First-principles data

crystal & method & remark & result & lab value \\
\hline
BeS(100) covered by Bi$_{2}$Se$_{3}$O$_{10}$(100) & r2SCAN+rVV10 with HSE06 band edges & - & valence offset (film less substrate) -2.16 eV; conduction offset (film less substrate) -1.55 eV & - \\
F-43m BeTe(110) on Pbam Ca2SnO4(101) & r2SCAN+rVV10 with HSE06 band edges & - & valence offset (film less substrate) 2.83 eV; conduction offset (film less substrate) 0.74 eV & - \\
As$_{2}$Te$_{3}$(001) covered by CaZn$_{2}$P$_{2}$(10$\bar{1}$1) & r2SCAN+rVV10 with HSE06 band edges & - & valence offset (film less substrate) 0.429 eV; conduction offset (film less substrate) 1.26 eV & - \\
P4/nmm SnO(001) on Fd-3m MgSc2S4(100) & r2SCAN+rVV10 with HSE06 band edges & - & valence offset (film less substrate) 2.31 eV; conduction offset (film less substrate) -0.05 eV & - \\
I-42d CdSnAs2(110) on P-4m2 InGaAs2(112) [zincblende (110)], fit 3 & r2SCAN+rVV10 with HSE06 band edges & not checked against measurements & valence offset (film less substrate) 0.00 eV; conduction offset (film less substrate) -0.37 eV & - \\
Ga$_{2}$AsP(112) [zincblende (110)] covered by ZnGeP$_{2}$(110), fit 3 & r2SCAN+rVV10 with dielectric-dependent hybrid r2SCAN band edges & not checked against measurements & valence offset (film less substrate) -0.16 eV; conduction offset (film less substrate) -0.13 eV & - \\
Mg$_{3}$Sb$_{2}$(10$\bar{1}$1) covered by InGaZnO$_{4}$(11$\bar{2}$0) & r2SCAN+rVV10 with HSE06 band edges & - & valence offset (film less substrate) -3.02 eV; conduction offset (film less substrate) -0.55 eV & - \\
Mg$_{2}$PN$_{3}$(100) covered by PbSe(110) & r2SCAN+rVV10 with HSE06 band edges & - & valence offset (film less substrate) 0.91 eV & - \\
hexagonal MoTe$_{2}$(0001) covered by WS$_{2}$(0001), fit 2 & r2SCAN+rVV10 with HSE06 band edges & - & valence offset (film less substrate) -0.187 eV; conduction offset (film less substrate) 0.109 eV & - \\
I-42d CuInSe2(110) on F-43m AlAs(110) & r2SCAN+rVV10 & - & valence offset (film less substrate) 0.51 eV & - \\
Pm-3m KZnF3(110) on P-3m1 Ba3MgNb2O9(10-12), fit 3 & r2SCAN+rVV10 with HSE06 band edges & - & valence offset (film less substrate) -1.54 eV; conduction offset (film less substrate) 0.575 eV & - \\
Cu$_{2}$CdSiS$_{4}$(110) covered by AlN(10$\bar{1}$0) & r2SCAN+rVV10 with HSE06 band edges & - & valence offset (film less substrate) -1.82 eV; conduction offset (film less substrate) 1.46 eV & - \\
MgBr$_{2}$(0001) covered by MgTiO$_{3}$(0001) & r2SCAN+rVV10 with HSE06 band edges & - & valence offset (film less substrate) 0.397 eV; conduction offset (film less substrate) 0.204 eV & - \\
InGaP$_{2}$(112) [zincblende (110)] covered by AlGaAs$_{2}$(100) [zincblende (110)], fit 3 & r2SCAN+rVV10 & not checked against measurements & valence offset (film less substrate) 0.10 eV; conduction offset (film less substrate) 0.09 eV & - \\
AgYTe$_{2}$(001) covered by In$_{2}$O$_{3}$(100) & r2SCAN+rVV10 with HSE06 band edges & - & valence offset (film less substrate) -3.18 eV; conduction offset (film less substrate) -2.02 eV & - \\
Pnma Sr2Si(001) on P-3m1 Sm2O2S(01-11) & r2SCAN+rVV10 with HSE06 band edges & 4f levels left out & valence offset (film less substrate) 2.60 eV; conduction offset (film less substrate) -0.55 eV & - \\
AgGaS$_{2}$(101) covered by MgAl$_{2}$O$_{4}$(100) & r2SCAN+rVV10 with HSE06 band edges & - & valence offset (film less substrate) -2.71 eV; conduction offset (film less substrate) 2.29 eV & - \\
MgGeAs$_{2}$(110) covered by Sr$_{4}$As$_{2}$O(001) & r2SCAN+rVV10 with HSE06 band edges & - & valence offset (film less substrate) 0.10 eV; conduction offset (film less substrate) 0.34 eV & - \\
MgGeP$_{2}$(001) covered by Ca$_{2}$ZnN$_{2}$(001) & r2SCAN+rVV10 with HSE06 band edges & - & valence offset (film less substrate) -0.25 eV; conduction offset (film less substrate) -0.73 eV & - \\
P63/mmc WSe2(0001) on P63mc ZnO(0001)A & r2SCAN+rVV10 with HSE06 band edges & - & valence offset (film less substrate) 0.46 eV; conduction offset (film less substrate) -0.65 eV & - \\
BeTe(100) covered by GaAs(100), fit 2 & r2SCAN+rVV10 & - & valence offset (film less substrate) -0.12 eV & - \\
TiPtSn(110) covered by ZrCoBi(110) & r2SCAN+rVV10 with HSE06 band edges & - & valence offset (film less substrate) -0.54 eV; conduction offset (film less substrate) -0.45 eV & - \\
CaMg$_{2}$N$_{2}$(10$\bar{1}$1) covered by Ta$_{2}$O$_{5}$(110) & r2SCAN+rVV10 with HSE06 band edges & - & valence offset (film less substrate) -2.76 eV; conduction offset (film less substrate) -1.38 eV & - \\
CaF$_{2}$(111) covered by InSe(0001) [P6$_{3}$/mmc] & r2SCAN+rVV10 with HSE06 band edges & - & valence offset (film less substrate) 4.00 eV; conduction offset (film less substrate) -4.37 eV & - \\
I-42m Cu2ZnGeS4(001) on P43212 ZnP2(001) & r2SCAN+rVV10 with HSE06 band edges & - & valence offset (film less substrate) 0.113 eV; conduction offset (film less substrate) -0.351 eV & - \\
cubic ZrO$_{2}$(111) covered by Sb$_{2}$Te$_{2}$Se(0001) & r2SCAN+rVV10 with HSE06 band edges & - & valence offset (film less substrate) 3.19 eV; conduction offset (film less substrate) -1.60 eV & - \\
Sr$_{2}$B$_{2}$O$_{5}$(001) covered by trigonal Si$_{3}$N$_{4}$(10$\bar{1}$0) & r2SCAN+rVV10 with HSE06 band edges & - & valence offset (film less substrate) 0.588 eV; conduction offset (film less substrate) 0.564 eV & - \\
cubic CdS(100) covered by PbS(100) & r2SCAN+rVV10 with HSE06 band edges & - & valence offset (film less substrate) 1.49 eV & - \\
ScAl$_{3}$N$_{4}$(010) [wurtzite (11-20)] covered by SnO$_{2}$(101) & r2SCAN+rVV10 with HSE06 band edges & - & valence offset (film less substrate) -0.77 eV; conduction offset (film less substrate) -2.96 eV & - \\
CaO(100) covered by K$_{2}$PdCl$_{6}$(100) & r2SCAN+rVV10 with HSE06 band edges & - & valence offset (film less substrate) -1.14 eV; conduction offset (film less substrate) -4.31 eV & - \\
ThOTe(001) covered by NaBr(100) & r2SCAN+rVV10 with HSE06 band edges & - & valence offset (film less substrate) -1.76 eV; conduction offset (film less substrate) 3.03 eV & - \\
AlAs(100) covered by ZnSe(100), fit 2 & r2SCAN+rVV10 & - & valence offset (film less substrate) -0.02 eV & the interface of AlAs with ZnSe: valence band offset 0.2 eV (in size, (001) face, Se-rich interface) \\